Formula, Space group, Functional, Remark, Net moment per formula unit [μB]
ScCo₂Hf, Fm3̄m, r2SCAN, -, 1.14
Mn₃Sn, Fm3̄m, HSE12, not the ground state, 12.10
MnRu2Se5, Pmn21, r²SCAN+rVV10, -, 0.00
CoCu, P6̄m2, BLYP, -, 1.71